Compound & Symmetry & System & Method & Result \\
\hline
K$_{4}$PdP$_{2}$S$_{8}$ & #2 & p-type transport & r2SCAN + spin-orbit coupling & maximum PF/τ at 300 K 6.7 ×10¹⁰ W/(m K² s); maximum PF/τ at 600 K 7.9 ×10¹⁰ W/(m K² s); maximum PF/τ at 900 K 8.0 ×10¹⁰ W/(m K² s) \\
Ti$_{4}$GaC$_{2}$As & #187 & - & r²SCAN & elastic stiffness constant C$_{11}$ 254 GPa; elastic stiffness constant C$_{12}$ 114 GPa; elastic stiffness constant C$_{13}$ 103 GPa; elastic stiffness constant C$_{33}$ 282 GPa; elastic stiffness constant C$_{44}$ 125 GPa \\